monoclinic Au₃AgPd₄V₄ (C2, no. 5); DFT (PBEsol) (remark: doubtful); cell volume V: 351.1 Å³; number of atoms in the cell: 24; volume per atom: 14.63 Å³
rhombohedral C₄Si (R3m, no. 160); PET-MAD-S 1.6+D3(BJ) (machine-learned potential); cell volume V (hexagonal axes): 223.3 Å³; number of formula units Z: 6
rhombohedral AgP₂BiSe₆ (R3̄, no. 148); r2SCAN+D3(BJ); cell volume V (hexagonal axes): 1536 Å³; number of atoms in the cell: 60
cubic Sn₃Sb₂ (Pn3̄m, no. 224); DFT (PBE); cell volume V: 377.1 Å³; number of formula units Z: 2
orthorhombic Cu₃ErCa₂ (Amm2, no. 38); DFT (PBEsol); cell volume V (Z = 2): 266.8 Å³
triclinic TaHf₂C (P1̄, no. 2); r2SCAN meta-GGA; cell volume V: 1343 Å³; number of formula units Z: 20; volume per atom: 16.79 Å³
tetragonal LuYP₂O₈ (I4̄m2, no. 119); DFT (PBE); cell volume V (24 atoms): 290.0 Å³
RbRhSe2 (R3m); rev-vdW-DF2; cell volume V (hexagonal axes, 12 atoms): 289.1 Å³; volume per atom: 24.09 Å³
trigonal Sn₂CaTe₃ (P3̄m1, no. 164); MACE-MPA-0 (machine-learned potential); cell volume V (Z = 1): 199.5 Å³; volume per atom: 33.26 Å³
tetragonal Co₅TiGe₄ (P4/mmm, no. 123); DFT (PBEsol); cell volume V (10 atoms): 120.6 Å³; volume per atom: 12.06 Å³
tetragonal Pd₄SiP (P4/mmm, no. 123); DFT (PBEsol); cell volume V (6 atoms): 90.24 Å³; volume per atom: 15.04 Å³
La2Ni2ON3 (Fmmm); r2SCAN+rVV10; cell volume V (32 atoms): 413.7 Å³